DFT results

* Ni₂SnSb in No. 187: LDA cell volume V 65.35 Å³, number of atoms in the cell 4
* Li6MgF8 in Fm-3m: PET-MAD-S 1.6 (machine-learned potential) cell volume V (Z = 4) 537.5 Å³, volume per atom 8.958 Å³
* InGaSe3 in Cc: r2SCAN+rVV10 cell volume V (20 atoms) 535.2 Å³, volume per atom 26.76 Å³
* Be3Zn2S5 in R3m: PBEsol cell volume V (hexagonal axes) 484.9 Å³, number of atoms in the cell 30
* Cs₂ZnSn₃Se₈ in No. 19: HSE06+D3 cell volume V 1731 Å³, number of atoms in the cell 56, volume per atom 30.91 Å³
* Sc₂YN₃ in No. 164: PBEsol cell volume V (6 atoms) 73.22 Å³
* ScGaN₂ in No. 25: r2SCAN cell volume V 125.3 Å³, number of formula units Z 3
* InAuB2C2 in P-3m1: rev-vdW-DF2 cell volume V (6 atoms) 69.39 Å³
* Sn₃TeS₃Se₂ in No. 8: LDA cell volume V (Z = 2) 435.4 Å³, volume per atom 24.19 Å³
* orthorhombic dimolybdenum carbide: PBEsol cell volume V (Z = 4) 146.2 Å³
* SnSiO₄ in No. 9: r2SCAN cell volume V 391.3 Å³, number of formula units Z 4
* Sc₂Nb₂N in No. 129: r2SCAN cell volume V 164.2 Å³, number of atoms in the cell 10
* MgAlSbTe in No. 8: HSE06 cell volume V (Z = 2) 251.2 Å³
* PbGe₄Se₂Te₃ in No. 8: PET-OMAD-S (machine-learned potential) cell volume V 515.0 Å³, number of formula units Z 2, volume per atom 25.75 Å³
* trinickel silicide in No. 221: PBEsol cell volume V (Z = 1) 41.48 Å³, volume per atom 10.37 Å³
* CaV₂(AsO₄)₂F₂ in No. 5: r2SCAN+U cell volume V 391.2 Å³, number of atoms in the cell 30